Computed values

With DFT-r2SCAN, we obtain for PtS4Sc2 (space group P-1) a ΔE_f of -1.56 eV/atom. Calculations on B4MoY (space group P6/mmm) with DFT (LDA) yield a ΔE_f of -0.60 eV/atom. With r2SCAN+D4, we obtain for H4Li2O6Te (space group P1) a ΔE_f of -1.41 eV/atom. As measured, S2Sn (P-3m1) has a formation enthalpy of -154 kJ/mol (298 K). Calculations on S2Sn (space group P-3c1) with r2SCAN+rVV10 yield a ΔE_f of -0.51 eV/atom. Calculations on Cs4MnSe4 (space group Ccce) with r2SCAN+rVV10 yield a ΔE_f of -1.17 eV/atom. Calculations on Zn2Zr3 (space group P42/mnm) with DFT-r2SCAN yield a ΔE_f of -0.23 eV/atom. In the lab, CTh (Fm-3m) shows a formation enthalpy of -29.6 kcal/mol (298.15 K, combustion calorimetry). Calculations on rock-salt CTh (space group Fm-3m) (geometry optimized with r2SCAN) with RPA yield a ΔE_f of -0.39 eV/atom. Calculations on At5GaMg (space group I-4) with r2SCAN+rVV10 yield a ΔE_f of -0.58 eV/atom. Calculations on CeCs4Np3Se8 (space group R-3m) with r2SCAN+rVV10 yield a ΔE_f of -1.86 eV/atom. Calculations on B2CoPd (space group Pmc21) (1:1 superlattice) with AM05 (remark: doubtful: it includes the strain energy of another functional's geometry) yield a ΔE_f of -0.20 eV/atom. With DFT-HSE06, we obtain for IrMgMnPt (space group F-43m) (remark: not the ground state) a ΔE_f of -0.61 eV/atom. With DFT-r2SCAN, we obtain for Cu2AuVSe4 (space group P-3m1) a ΔE_f of -0.40 eV/atom. Calculations on Rb4AmO4 (space group C2/m) with DFT-r2SCAN yield a ΔE_f of -1.84 eV/atom. Calculations on CaFeGe2Mn (space group I-4m2) with DFT (LDA) yield a ΔE_f of -0.39 eV/atom. With DFT-r2SCAN, we obtain for K2O12PaTe3 (space group R-3m) a ΔE_f of -1.78 eV/atom. With r2SCAN+U, we obtain for CrO7P2Zn (space group P21/c) a ΔE_f of -2.29 eV/atom. Calculations on Au4Be3 (space group Im-3m) with DFT-PBEsol yield a ΔE_f of -0.15 eV/atom. With DFT-r2SCAN, we obtain for Ag4GaMg5 (space group P4/mmm) (remark: doubtful: it relaxed to a cell whose proportions differ from the given one's by over 8%) a ΔE_f of -0.20 eV/atom. Calculations on CuPu2Se4Tl (space group Cmcm) with r2SCAN+rVV10 yield a ΔE_f of -1.34 eV/atom. With PET-OMat-S (machine-learned potential), we obtain for Ge3InIr4Y2 (space group P-4m2) a ΔE_f of -0.66 eV/atom. Calculations on HgSe4Tm2 (space group Fd-3m) with r2SCAN+rVV10 yield a ΔE_f of -1.61 eV/atom. With DFT-r2SCAN, we obtain for Ge6Mn6Y (space group P6/mmm) a ΔE_f of -0.28 eV/atom. With DFT-r2SCAN, we obtain for Ni4ScSi3 (space group P21/m) a ΔE_f of -0.65 eV/atom. Experiment gives O2Si (P42/mnm) a formation enthalpy of -874.4 kJ/mol, or -3.0207 eV/atom (stishovite, 298 K). With DFT-HSE06, we obtain for stishovite (O2Si) (space group P42/mnm) a ΔE_f of -2.75 eV/atom. With DFT-r2SCAN, we obtain for Ca2FeH6Pd (space group P4/mmm) a ΔE_f of -0.47 eV/atom. Calculations on GdVO4 (space group I41/a) with DFT-r2SCAN yield a ΔE_f of -3.23 eV/atom. Calculations on Pt2AgIn (space group P4/mmm) with SCAN (remark: doubtful: it includes the strain energy of another functional's geometry) yield a ΔE_f of -0.27 eV/atom. With DFT-r2SCAN, we obtain for HgS6Se2Zn7 (space group P3m1) a ΔE_f of -0.83 eV/atom. Calculations on Cs3N4O4Sc6 (space group P21/m) with r2SCAN+rVV10 yield a ΔE_f of -2.42 eV/atom. With MACE-MPA-0 (machine-learned potential), we obtain for Au2Ba4CNRh2 (space group I4/mmm) a ΔE_f of -0.41 eV/atom. Calculations on AcGe2Rh2 (space group I4/mmm) (treated as non-magnetic) with DFT-r2SCAN yield a ΔE_f of -0.91 eV/atom. Calculations on GeO4Si (space group Cc) with MACE-MPA-0+D3(BJ) (machine-learned potential) yield a ΔE_f of -2.38 eV/atom.